First-principles data

trigonal Sr2(CN2)F2(10-11) (space group P-3m1) by r2SCAN+rVV10 -> semilocal ionisation potential IP = E_vac − EV 5.08 eV, depth of the conduction band minimum below the vacuum level in semilocal DFT 1.04 eV